First-principles data

crystal	symmetry	system	method	remark	result
ilmenite-type magnesium metagermanate	R-3	-	DFT-r2SCAN	-	large-polaron binding energy for holes 431 meV; binding energy Eb of the Frohlich electron polaron 129 meV
Ca₂InN	Cmcm	electrons as charge carriers	r2SCAN + spin-orbit coupling	The undoped crystal's own electrons and holes change the coefficient by 10 μV/K or more up to 10²¹ per cm³ at 300 K, up to 10²¹ at 600 K and up to 10²¹ at 900 K, and the second set's often at heavier doping and lower temperature too. Those values, of which some even have their sign reversed, hang on the overlap, and on giving electrons and holes the same relaxation time. r2SCAN can close a real gap. HSE06 gives these bands no gap	S (300 K, doping 1e+18 cm⁻³) 12 μV/K; S (300 K, doping 1e+19 cm⁻³) 12 μV/K; S (300 K, doping 1e+20 cm⁻³) 13 μV/K
pseudobrookite-type magnesium dititanate	-	Nb_{Ti}	DD-RSH-CAM	further charges may be stable	(0/+) CTL above the VBM 4.76 eV
cubic FeNi₃ (111)/hexagonal Ta₅N₆ (0001) interface	-	-	r2SCAN+rVV10	-	work of separation per unit area 3.36 J/m2; shortest nearest-neighbour distance across the interface 2.61 angstrom; work function of FeNi₃ minus that of Ta₅N₆ 1.00 eV